DFT results

We ran r2SCAN+U on BMnO3 in C2/c, No. 15 and found that its isochoric heat capacity (50 K) is 5.0 J/(mol K), its isochoric heat capacity (100 K) is 24.0 J/(mol K), its isochoric heat capacity (200 K) is 57.0 J/(mol K), its isochoric heat capacity (298 K) is 77.0 J/(mol K), its isochoric heat capacity (600 K) is 105.5 J/(mol K) and its isochoric heat capacity (1000 K) is 116.5 J/(mol K).
We ran r2SCAN+U on CaCoMg14O16 in P4/mmm, No. 123 and found that its isochoric heat capacity (50 K) is 19 J/(mol K), its isochoric heat capacity (100 K) is 154 J/(mol K), its isochoric heat capacity (200 K) is 451 J/(mol K), its isochoric heat capacity (298 K) is 602 J/(mol K), its isochoric heat capacity (600 K) is 739 J/(mol K) and its isochoric heat capacity (1000 K) is 778 J/(mol K).
We ran r2SCAN+rVV10 on Br4CsRbZn in P21/m, No. 11 and found that its isochoric heat capacity (50 K) is 109.9 J/(mol K), its isochoric heat capacity (100 K) is 147.7 J/(mol K), its isochoric heat capacity (200 K) is 165.9 J/(mol K), its isochoric heat capacity (298 K) is 170.8 J/(mol K), its isochoric heat capacity (600 K) is 173.6 J/(mol K) and its isochoric heat capacity (1000 K) is 174.3 J/(mol K).
When AsNb3Te3 in P63/m, No. 176 is calculated with DFT-r2SCAN, the isochoric heat capacity (50 K) is 53.2 J/(mol K), the isochoric heat capacity (100 K) is 115.5 J/(mol K), the isochoric heat capacity (200 K) is 155.4 J/(mol K), the isochoric heat capacity (298 K) is 165.2 J/(mol K), the isochoric heat capacity (600 K) is 172.2 J/(mol K) and the isochoric heat capacity (1000 K) is 173.6 J/(mol K).
We ran r2SCAN+rVV10 on ordered PtSe1.5S0.5 in P-3m1, No. 164 and found that its isochoric heat capacity (50 K) is 17.7 J/(mol K), its isochoric heat capacity (100 K) is 42.9 J/(mol K), its isochoric heat capacity (200 K) is 63.3 J/(mol K), its isochoric heat capacity (298 K) is 69.3 J/(mol K), its isochoric heat capacity (600 K) is 73.5 J/(mol K) and its isochoric heat capacity (1000 K) is 74.4 J/(mol K).
When BCs3P2 in C2/c, No. 15 is calculated with r2SCAN+rVV10, the isochoric heat capacity (50 K) is 80.4 J/(mol K), the isochoric heat capacity (100 K) is 106.8 J/(mol K), the isochoric heat capacity (200 K) is 126.0 J/(mol K), the isochoric heat capacity (298 K) is 133.8 J/(mol K), the isochoric heat capacity (600 K) is 143.4 J/(mol K) and the isochoric heat capacity (1000 K) is 147.0 J/(mol K).
When CuGa5Te8 in P-42m is calculated with r2SCAN+rVV10, the isochoric heat capacity (50 K) is 151 J/(mol K), the isochoric heat capacity (100 K) is 259 J/(mol K), the isochoric heat capacity (200 K) is 321 J/(mol K), the isochoric heat capacity (298 K) is 336 J/(mol K), the isochoric heat capacity (600 K) is 346 J/(mol K) and the isochoric heat capacity (1000 K) is 349 J/(mol K).
Measurements on GeSe2 (phase not stated) find a heat capacity of 71.7 J/(mol K) (298.15 K, adiabatic calorimetry). We ran r2SCAN+rVV10 on GeSe2 in Ibam and found that its isochoric heat capacity (50 K) is 29.7 J/(mol K), its isochoric heat capacity (100 K) is 48.9 J/(mol K), its isochoric heat capacity (200 K) is 65.1 J/(mol K), its isochoric heat capacity (298 K) is 70.2 J/(mol K), its isochoric heat capacity (600 K) is 73.5 J/(mol K) and its isochoric heat capacity (1000 K) is 74.4 J/(mol K).
When Ba2LaNbO6 in R-3, No. 148 is calculated with DFT-r2SCAN, the isochoric heat capacity (50 K) is 63 J/(mol K), the isochoric heat capacity (100 K) is 122 J/(mol K), the isochoric heat capacity (200 K) is 185 J/(mol K), the isochoric heat capacity (298 K) is 212 J/(mol K), the isochoric heat capacity (600 K) is 238 J/(mol K) and the isochoric heat capacity (1000 K) is 245 J/(mol K).
When LaSSbZn in R-3m, No. 166 is calculated with r2SCAN+rVV10, the isochoric heat capacity (50 K) is 40.4 J/(mol K), the isochoric heat capacity (100 K) is 71.2 J/(mol K), the isochoric heat capacity (200 K) is 90.4 J/(mol K), the isochoric heat capacity (298 K) is 95.2 J/(mol K), the isochoric heat capacity (600 K) is 98.4 J/(mol K) and the isochoric heat capacity (1000 K) is 99.2 J/(mol K).
When MgO5SiTi in Cc, No. 9 is calculated with DFT-r2SCAN, the isochoric heat capacity (50 K) is 12.8 J/(mol K), the isochoric heat capacity (100 K) is 46.4 J/(mol K), the isochoric heat capacity (200 K) is 103.2 J/(mol K), the isochoric heat capacity (298 K) is 136.0 J/(mol K), the isochoric heat capacity (600 K) is 177.6 J/(mol K) and the isochoric heat capacity (1000 K) is 190.4 J/(mol K).
We ran DFT-r2SCAN on HfPd4Sb4Ti2 in I-42m, No. 121 and found that its isochoric heat capacity (50 K) is 85 J/(mol K), its isochoric heat capacity (100 K) is 183 J/(mol K), its isochoric heat capacity (200 K) is 245 J/(mol K), its isochoric heat capacity (298 K) is 261 J/(mol K), its isochoric heat capacity (600 K) is 271 J/(mol K) and its isochoric heat capacity (1000 K) is 273 J/(mol K).
We ran r2SCAN+U on MnO7P2 in P21, No. 4 and found that its isochoric heat capacity (50 K) is 16 J/(mol K), its isochoric heat capacity (100 K) is 50 J/(mol K), its isochoric heat capacity (200 K) is 112 J/(mol K), its isochoric heat capacity (298 K) is 153 J/(mol K), its isochoric heat capacity (600 K) is 211 J/(mol K) and its isochoric heat capacity (1000 K) is 234 J/(mol K).
When Ba2GaMoO6 in I4/mmm, No. 139 is calculated with r2SCAN+U, the isochoric heat capacity (50 K) is 33 J/(mol K), the isochoric heat capacity (100 K) is 94 J/(mol K), the isochoric heat capacity (200 K) is 171 J/(mol K), the isochoric heat capacity (298 K) is 205 J/(mol K), the isochoric heat capacity (600 K) is 236 J/(mol K) and the isochoric heat capacity (1000 K) is 244 J/(mol K).
When Ag3RbSe5Sm2 in Cmcm, No. 63 is calculated with r2SCAN+rVV10, the isochoric heat capacity (50 K) is 136 J/(mol K), the isochoric heat capacity (100 K) is 220 J/(mol K), the isochoric heat capacity (200 K) is 258 J/(mol K), the isochoric heat capacity (298 K) is 267 J/(mol K), the isochoric heat capacity (600 K) is 273 J/(mol K) and the isochoric heat capacity (1000 K) is 274 J/(mol K).
When InO4Sb in Cmmm, No. 65 is calculated with DFT-r2SCAN, the isochoric heat capacity (50 K) is 15.6 J/(mol K), the isochoric heat capacity (100 K) is 45.0 J/(mol K), the isochoric heat capacity (200 K) is 87.0 J/(mol K), the isochoric heat capacity (298 K) is 111.6 J/(mol K), the isochoric heat capacity (600 K) is 137.4 J/(mol K) and the isochoric heat capacity (1000 K) is 145.2 J/(mol K).